Calculated properties

Formula & Symmetry & System & Functional & Remark & Result & expt. \\
\hline
Ti2Se3 & P-31c & - & r²SCAN & - & energy above hull 2 meV/atom; cohesive energy 4.75 eV/atom; states at Fermi level 0.32 per eV per atom; unenhanced Sommerfeld coefficient 3.75 mJ/(mol K²); density 5.38 g/cm³ & - \\
YRuSb & Pnma & - & r²SCAN & - & energy above hull 117 meV/atom; cohesive energy 5.14 eV/atom; states at Fermi level 0.37 per eV per atom; unenhanced Sommerfeld coefficient 2.61 mJ/(mol K²); density 8.17 g/cm³; formation energy with spin-orbit coupling -0.814 eV/atom & - \\
La$_{8}$Co$_{2}$Pd$_{3}$ & #12 & - & r²SCAN & - & energy above hull 110 meV/atom; cohesive energy 4.41 eV/atom; states at Fermi level 0.83 per eV per atom; unenhanced Sommerfeld coefficient 25.5 mJ/(mol K²); density 6.44 g/cm³ & - \\
Y4Pt5Zn & C2/m & - & r²SCAN & - & energy above hull 7 meV/atom; cohesive energy 5.86 eV/atom; states at Fermi level 0.45 per eV per atom; unenhanced Sommerfeld coefficient 10.7 mJ/(mol K²); density 11.36 g/cm³; formation energy with spin-orbit coupling -1.194 eV/atom & - \\
V$_{3}$S & #133 & - & r²SCAN+DMFT at 600 K with a fixed double counting & - & magnetic ions' share of the states at the poorer edge of the gap by DMFT, taken as 0 if there is no gap or a wide band sets it 0.00 %; electronic heat capacity coefficient by DMFT 6.4 mJ/(mol K²) & - \\
TaNi$_{2}$As$_{2}$ & #164 & with the lattice vectors of HfNi$_{2}$As$_{2}$ & PBEsol+DMFT & - & electronic heat capacity coefficient γ 7.250 mJ/(mol K²) & - \\
TiRu$_{2}$P$_{3}$ & #14 & - & PET-MAD, harmonic, at constant volume, on a structure that the potential relaxed and DFT didn't & - & harmonic heat capacity at 298 K by a learned potential 132.0 J/(mol K) & - \\
CuHg2AlSe4 & I-4 & - & r²SCAN+rVV10 & - & vibrational entropy (50 K) 71.2 J/(mol K); vibrational entropy (100 K) 148.0 J/(mol K); vibrational entropy (200 K) 260.0 J/(mol K); vibrational entropy (298 K) 332.8 J/(mol K); vibrational entropy (600 K) 468.0 J/(mol K); vibrational entropy (1000 K) 569.6 J/(mol K) & - \\
BaPd$_{3}$In$_{2}$ & #63 & - & r²SCAN & - & energy above hull 59 meV/atom; cohesive energy 3.84 eV/atom; states at Fermi level 0.32 per eV per atom; unenhanced Sommerfeld coefficient 4.56 mJ/(mol K²); density 8.11 g/cm³ & - \\
BiO$_{2}$ & #141 & - & r²SCAN & - & energy above hull 124 meV/atom; cohesive energy 3.63 eV/atom; states at Fermi level 0.23 per eV per atom; unenhanced Sommerfeld coefficient 0.64 ×10⁻⁴ k_B/K per atom; density 7.63 g/cm³; formation energy with spin-orbit coupling -0.813 eV/atom & - \\
Ca1 Ni1 P2 & I-4m2 & - & r²SCAN & - & energy above hull 94 meV/atom; cohesive energy 4.22 eV/atom; states at Fermi level 0.52 per eV per atom; unenhanced Sommerfeld coefficient 4.92 mJ/(mol K²); density 3.93 g/cm³ & - \\
LuCoNiAs$_{2}$ & #129 & with the lattice vectors of LaCoNiAs$_{2}$ & PBEsol+DMFT & - & electronic heat capacity coefficient γ 9.680 mJ/(mol K²) & - \\
FePtAu$_{2}$ & #99 & - & r²SCAN & - & energy above hull 87 meV/atom; cohesive energy 4.38 eV/atom; states at Fermi level 0.53 per eV per atom; unenhanced Sommerfeld coefficient 5.00 mJ/(mol K²); density 16.99 g/cm³; formation energy with spin-orbit coupling -0.081 eV/atom & - \\
La$_{6}$FeGe$_{2}$S$_{14}$ & #143 & - & r²SCAN & - & vibrational entropy (50 K) 76 J/(mol K); vibrational entropy (100 K) 242 J/(mol K); vibrational entropy (200 K) 527 J/(mol K); vibrational entropy (298 K) 729 J/(mol K); vibrational entropy (600 K) 1113 J/(mol K); vibrational entropy (1000 K) 1403 J/(mol K) & - \\
CuPt-ordered Ga$_{2}$PAs & #160 & - & PET-OMAD-S (machine-learned potential) & - & lowest optical phonon at the zone centre (negative if imaginary) 64.86 cm⁻¹; mean linear thermal expansion coefficient at 300 K 5.590 10⁻⁶/K; thermal expansion coefficient across the c axis at 300 K 8.762 10⁻⁶/K; thermal expansion coefficient along the c axis at 300 K -0.753 10⁻⁶/K; mean Grüneisen parameter at 300 K 0.679; heat capacity at constant pressure at 300 K 91.00 J/(mol K) & GaP0.5As0.5 (alloy, F-43m): linear thermal expansion coefficient 5.91 10⁻⁶/K (lattice constant measurements) \\
ScInN$_{2}$ & #129 & - & PET-OMAD-S (machine-learned potential) & - & entropy at 298.15 K 79.80 J/(mol K) & - \\
MgPbSSe & #160 & - & GGA-PBEsol & - & lowest optical phonon at the zone centre (negative if imaginary) 74.25 cm⁻¹; mean linear thermal expansion coefficient at 300 K 17.00 10⁻⁶/K; thermal expansion coefficient across the c axis at 300 K 16.23 10⁻⁶/K; thermal expansion coefficient along the c axis at 300 K 18.56 10⁻⁶/K; mean Grüneisen parameter at 300 K 1.857; heat capacity at constant pressure at 300 K 98.16 J/(mol K) & - \\
Sr$_{2}$InSn & #11 & - & r²SCAN & - & energy above hull 11 meV/atom; cohesive energy 3.02 eV/atom; states at Fermi level 0.45 per eV per atom; unenhanced Sommerfeld coefficient 4.28 mJ/(mol K²); density 4.76 g/cm³; formation energy with spin-orbit coupling -0.710 eV/atom & - \\
SrTiSn$_{3}$ & #194 & - & r²SCAN & - & energy above hull 61 meV/atom; cohesive energy 3.70 eV/atom; states at Fermi level 0.50 per eV per atom; unenhanced Sommerfeld coefficient 5.90 mJ/(mol K²); density 6.15 g/cm³; formation energy with spin-orbit coupling -0.450 eV/atom & - \\
SrCO3 & P63/m & - & a learned potential, harmonic, on a structure that the potential relaxed and DFT didn't & - & ratio of the lowest phonon gap's upper edge to its lower (1 if there is no gap) by a learned potential 2.26; zero-point energy by a learned potential 98.6 meV per atom; vibrational entropy at 298 K by a learned potential 100.0 J/(mol K) & SrCO3 (orthorhombic, Pnma): standard entropy 97.1 J/(mol K) (298 K) \\
TiAl$_{4}$ & #87 & - & PBEsol+DMFT & - & electronic heat capacity coefficient γ 9.585 mJ/(mol K²) & - \\
Ni$_{5}$CuP & #123 & - & PBEsol+DMFT & - & electronic heat capacity coefficient γ 17.234 mJ/(mol K²) & - \\
LaMgIn$_{2}$Al & #119 & - & r²SCAN & - & energy above hull 47 meV/atom; cohesive energy 3.22 eV/atom; states at Fermi level 0.54 per eV per atom; unenhanced Sommerfeld coefficient 6.30 mJ/(mol K²); density 5.53 g/cm³ & - \\
Ta$_{2}$Co$_{6}$B & #225 & - & PBEsol+DMFT & - & electronic heat capacity coefficient γ 31.338 mJ/(mol K²) & - \\
Ni$_{7}$Pd$_{5}$ & #12 & - & r²SCAN & - & energy above hull 68 meV/atom; cohesive energy 4.37 eV/atom; states at Fermi level 0.92 per eV per atom; unenhanced Sommerfeld coefficient 25.9 mJ/(mol K²); density 10.32 g/cm³ & - \\
Au$_{3}$In with 5/18 of the Au sublattice occupied by Pt & - & - & r²SCAN & it fails the test of stability & volume change on forming from the elements -7.66 %; heat of formation -0.2164 eV/atom; energy above competing phases 0.0570 eV/atom & - \\
LaYAu$_{2}$Ge$_{2}$ & #156 & - & r²SCAN & - & energy above hull 0.0 meV/atom; cohesive energy 4.73 eV/atom; states at Fermi level 0.16 per eV per atom; unenhanced Sommerfeld coefficient 2.28 mJ/(mol K²); density 9.48 g/cm³; formation energy with spin-orbit coupling -0.974 eV/atom & - \\
CuAlGeS4 & I-4 & - & r²SCAN & - & isochoric heat capacity (50 K) 35.0 J/(mol K); isochoric heat capacity (100 K) 80.5 J/(mol K); isochoric heat capacity (200 K) 131.6 J/(mol K); isochoric heat capacity (298 K) 151.9 J/(mol K); isochoric heat capacity (600 K) 168.7 J/(mol K); isochoric heat capacity (1000 K) 172.2 J/(mol K) & - \\
Ta$_{3}$Nb$_{4}$Ru & #123 & - & r²SCAN & - & energy above hull 58 meV/atom; cohesive energy 7.10 eV/atom; states at Fermi level 0.92 per eV per atom; unenhanced Sommerfeld coefficient 17.28 mJ/(mol K²); density 12.12 g/cm³; formation energy with spin-orbit coupling -0.121 eV/atom & - \\
Ca$_{2}$Ag$_{5}$Ga$_{5}$ & #47 & - & r²SCAN & - & energy above hull 62 meV/atom; cohesive energy 2.99 eV/atom; states at Fermi level 0.31 per eV per atom; unenhanced Sommerfeld coefficient 8.9 mJ/(mol K²); density 6.94 g/cm³ & - \\
RhRuAl2 & Fm-3m & - & PET-OMAD-S (machine-learned potential) & - & lowest optical phonon at the zone centre (negative if imaginary) 210.7 cm⁻¹; mean linear thermal expansion coefficient at 300 K 8.566 10⁻⁶/K; mean Grüneisen parameter at 300 K 1.806; heat capacity at constant pressure at 300 K 89.72 J/(mol K); entropy at 298.15 K 97.72 J/(mol K) & - \\
GaCrWO$_{6}$ & #102 & - & r²SCAN+U & - & vibrational entropy (50 K) 6.3 J/(mol K); vibrational entropy (100 K) 28.8 J/(mol K); vibrational entropy (200 K) 89.1 J/(mol K); vibrational entropy (298 K) 145.8 J/(mol K); vibrational entropy (600 K) 276.3 J/(mol K); vibrational entropy (1000 K) 384.3 J/(mol K) & - \\